[r2SCAN] Pt5ZnAs (No. 123): total magnetization per formula unit = 0.00 Bohr magnetons
[rVV10] Fe2Sb (P4/nmm) (remark: not the ground state): total magnetic moment = 0.00 μB per formula unit
[r2SCAN+U] Mn7O6Cl2 (No. 3): total spin moment = 5.00 μB per formula unit
[HSE06] SrCoRuO5 (P21/c): magnetic moment = 0.00 μB/formula unit
[r2SCAN+rVV10] Zr5Te4 (No. 87): total magnetic moment = 0.00 μB/formula unit
[r2SCAN+rVV10] Sc7BBr12 (No. 148): magnetic moment per formula unit = 0.00 μB
[r2SCAN] Si35C37 (No. 115): total spin moment per formula unit = 0.00 μB
[r2SCAN+rVV10] ZrGeTe3 (No. 148): total magnetic moment = 0.00 μB/formula unit
[r2SCAN+rVV10] HfTiSe6 (No. 6): total spin moment = 0.00 μB/formula unit
[HSE06] WAl2 (Fm-3m): total magnetization per formula unit = 2.0 Bohr magnetons
[r2SCAN] fluoborite (Mg3(BO3)F3): magnetic moment = 0.00 μB/formula unit
[r2SCAN+rVV10] BaSiS3 (No. 62): net moment per formula unit = 0.00 μB
[r2SCAN] Ba3GaN3 (No. 176): net moment = 0.00 μB/formula unit
[PBEsol+SOC] CoNi4 (No. 87): total magnetization per formula unit = 4.14 Bohr magnetons
[LDA+U] NaFeO6I (P312): total spin moment = 2.00 μB/formula unit
[r2SCAN+U] KCuAsO4 (No. 82): magnetic moment per formula unit = 1.00 μB
[r2SCAN] Li2Mo3N2S4 (No. 8): net moment per formula unit = 0.00 μB
[HSE06] CaMnIrGe2 (No. 119) (remark: other calculations of this phase find no net moment): net magnetic moment = 3.40 μB per formula unit
[mBEEF] MnFeNi4Si2 (No. 123) (remark: another spin order may be lower): net moment = 8.25 μB/formula unit
[r2SCAN] CsRbMn2F8 (No. 129) (remark: another spin order may be lower): total magnetic moment = 8.00 μB per formula unit
[r2SCAN] RuCo2NiAl2 (No. 156) (remark: another spin order may be lower): net magnetic moment = 2.54 μB per formula unit
[HSE06+D3] YbAG (ytterbium aluminium garnet) (remark: the magnetic order is undecided): magnetic moment = 0.00 μB per formula unit
[r2SCAN] K6AgSn2 (R-3m): magnetic moment per formula unit = 0.92 μB
[HSE06] Li2GeTe3 (No. 36): total spin moment per formula unit = 0.00 μB
[PBEsol] HoTlS2 (R-3m) (remark: not the ground state): magnetic moment = 3.93 μB per formula unit
[r2SCAN] MgScAlO4 (No. 160): total magnetization per formula unit = 0.00 Bohr magnetons
[r2SCAN] CaCoNiSi2 (No. 82) (remark: another spin order may be lower): total magnetic moment per formula unit = 0.53 μB
[HSE06] Ba3Zn2(BO3)3F (No. 62): magnetic moment = 0.00 μB per formula unit
[r2SCAN] La47MgNi15N (No. 8) (remark: the magnetic order is undecided): magnetic moment per formula unit = 0.67 μB
[r2SCAN] Mn4Al4Ge (No. 129) (remark: the magnetic order is undecided): total spin moment per formula unit = 0.00 μB
[r2SCAN] Y2Fe2Co9Ni6 (R-3m): total magnetic moment = 23.63 μB per formula unit
[r2SCAN] Y4Ge3 (No. 220): total magnetic moment = 0.00 μB per formula unit